cubic Tm4Ru3Zn (space group Im-3m) / r2SCAN (remark: 4f moments left out) / net magnetic moment: 0.00 μB per formula unit
B2 NiMn (space group Pm-3m) / PBE / net magnetic moment: 4.32 μB per formula unit
cubic Laves phase NaPt2 / r2SCAN / net magnetic moment: 0.00 μB per formula unit
rhombohedral CaHf31C16N16 (space group R3m) / r2SCAN / net magnetic moment: 0.00 μB per formula unit